DFT results

AlWMoNi (F-43m) by r2SCAN meta-GGA (remark: without LO-TO splitting) -> maximum zone-center phonon frequency (no LO-TO splitting) 316 cm⁻¹
MgZnO2 (P-6m2), +2% uniaxial strain along [1-100] by PET-OMat-S (machine-learned potential) (remark: without LO-TO splitting) -> maximum zone-center phonon frequency (no LO-TO splitting) 477 cm⁻¹
hexagonal thallium (Tl) (P6_3/mmc, No. 194) by DFT (PBEsol) (remark: without LO-TO splitting) -> maximum zone-center phonon frequency (no LO-TO splitting) 90 cm⁻¹
rock-salt titanium nitride (Fm-3m, No. 225), under uniaxial strain of -3.6% in the [110] direction by r2SCAN meta-GGA (remark: without LO-TO splitting) -> maximum zone-center phonon frequency (no LO-TO splitting) 565 cm⁻¹